ErRuSi (Pnma) by DFT (r2SCAN) -> main component Vzz of the EFG tensor at Ru 6.28 ×10²¹ V/m², asymmetry parameter η of the Ru EFG tensor 0.24, absolute value of eQV_zz/h at the ruthenium nucleus 69.8 MHz, maximum ruthenium nuclear quadrupole resonance (NQR) frequency 20.7 MHz, main component Vzz of the EFG tensor at Si 2.21 ×10²¹ V/m², asymmetry parameter η of the Si EFG tensor 0.32
Cd₃La₂Sn₃ (Pmmm) by DFT (r2SCAN) -> main component Vzz of the EFG tensor at La 2.50 ×10²¹ V/m², asymmetry parameter η of the La EFG tensor 0.34, absolute value of eQV_zz/h at the lanthanum nucleus 12.5 MHz, maximum lanthanum nuclear quadrupole resonance (NQR) frequency 2.64 MHz
AgAlI₄ (I-4) by r2SCAN+rVV10 -> main component Vzz of the EFG tensor at Ag 0.48 ×10²¹ V/m², asymmetry parameter η of the Ag EFG tensor 0.00, main component Vzz of the EFG tensor at Al 0.30 ×10²¹ V/m², asymmetry parameter η of the Al EFG tensor 0.00, absolute value of eQV_zz/h at the aluminum nucleus 1.07 MHz, maximum aluminum nuclear quadrupole resonance (NQR) frequency 0.320 MHz
UHSBr (R3m) by r2SCAN+rVV10 -> main component Vzz of the EFG tensor at H -0.56 ×10²¹ V/m², asymmetry parameter η of the H EFG tensor 0.00, absolute value of eQV_zz/h at the hydrogen nucleus 0.039 MHz, maximum hydrogen nuclear quadrupole resonance (NQR) frequency 0.029 MHz, main component Vzz of the EFG tensor at S -0.65 ×10²¹ V/m², asymmetry parameter η of the S EFG tensor 0.00